DFT results

According to DFT (PBEsol), orthorhombic CsO (space group Immm, orthorhombic) has a cell volume V of 203.1 Å³ and a number of atoms in the cell of 8.

According to hybrid DFT (HSE06), monoclinic ZnHg2Mg2S5 (space group Cm, monoclinic) has a cell volume V of 466.0 Å³, a number of atoms in the cell of 20 and a volume per atom of 23.30 Å³.

At the DFT (r2SCAN) level, cubic ScTl3F6 (space group Fm-3m, cubic) shows a cell volume V of 780.8 Å³, a number of formula units Z of 4 and a volume per atom of 19.52 Å³.

According to DFT (r2SCAN), triclinic BiIrSr2O6 (space group P-1, triclinic) (remark: not the ground state; doubtful) has a cell volume V (10 atoms) of 143.3 Å³.

According to PET-MAD-S 1.6 (machine-learned potential), orthorhombic CuZnAu4Cd2Ba2 (space group C222, orthorhombic) has a cell volume V (20 atoms) of 480.7 Å³.

At the r²SCAN+rVV10 level, tetragonal NiCuSb (space group P4/nmm, tetragonal) shows a cell volume V of 90.80 Å³, a number of atoms in the cell of 6 and a volume per atom of 15.13 Å³.

According to DFT (r2SCAN), hexagonal Mo4AlN5 (space group P63mc, hexagonal) has a cell volume V (80 atoms) of 775.2 Å³.

According to DFT (r2SCAN), hexagonal PtSrO3 (space group P6322, hexagonal) has a cell volume V (10 atoms) of 154.3 Å³.

According to MACE-MPA-0 (machine-learned potential), orthorhombic Rh5V3 (space group Amm2, orthorhombic) has a cell volume V (16 atoms) of 220.9 Å³.

According to hybrid DFT (HSE06), cubic SnBi12O20 (space group I23, cubic) has a cell volume V of 1088 Å³ and a number of atoms in the cell of 66.

According to DFT (r2SCAN), KGdO2 (space group R-3m) has a cell volume V (hexagonal axes) of 199.6 Å³ and a number of atoms in the cell of 12.

According to SevenNet-0+D3(BJ) (machine-learned potential), monoclinic SnCl4 (space group P2/c, monoclinic) has a cell volume V of 269.0 Å³, a number of formula units Z of 2 and a volume per atom of 26.90 Å³.